Ta3Nb4Sn (P4/mmm) / r²SCAN / width of the hyperbolic region 0.00 eV / average interband ε₂ between 800 and 2500 nm 48
monoclinic Au$_{2}$PtBa$_{6}$O (No. 14) / r²SCAN / N(E$_{F}$) 0.57 per eV per atom